Calculated properties

Task: estimate the r2SCANh, of the electrons alone, at long wavelengths result for La2O9Ti3 (P21/m, monoclinic).
Answer: birefringence δ 0.107 and n 2.300

Task: estimate the HSE06, on the structure from r2SCAN+U, of the electrons alone, at long wavelengths result for Ca4MnO5 (I4/m).
Answer: birefringence δ 0.011 and n 1.886